Simulation summary

With self-consistent phonons (a learned potential corrected by r2SCAN+rVV10, on DFT's structure as the potential relaxed it when warm), we obtain for Tl2ScInS4 (thallium scandium indium sulfide) in P-3m1, trigonal (temperature: 300) a static frequency of the softest supercell mode at 300 K from SCPH with an r2SCAN-corrected MLIP of 20 1/cm, a static-limit frequency of the lowest-lying mode that doubles the unit cell, from SCPH at 300 K with a machine-learned potential corrected to the r2SCAN level of 20 1/cm, a static frequency of the lowest Γ-point optical phonon at 300 K from SCPH with an r2SCAN-corrected potential of 33 1/cm, a lattice anharmonicity σ at 300 K calculated by SCPH with an r2SCAN+rVV10-corrected machine-learning force field of 0.26, a SCPH volume V at T = 300 K with an interatomic potential corrected to the r2SCAN level of 23.65 Å³/atom and a SCPH phonon free energy at 300 K using a machine-learned potential corrected to r2SCAN of -35.9 meV per atom.